With HSE06@PBE, we obtain for a two-dimensional (2D) nanosheet of ordered In₀.₅Ga₀.₅S (#160) (layer count 3) (remark: doubtful) a surface ionization energy of 6.70 eV. Calculations on a two-dimensional (2D) nanosheet of GaSbSe₄Sn with WC (remark: doubtful) yield an ionization energy of 4.99 eV. When InAs (F-43m) is measured, the surface ionisation energy is 5.3 eV (photoemission threshold). With LDA, we obtain for the (11-20) facet of wurtzite indium arsenide (#186) (t_film = 8.7 Å) a surface ionization energy of 5.31 eV. Calculations on a two-dimensional (2D) nanosheet of Cl₆CoIr with WC yield an ionization energy of 6.31 eV.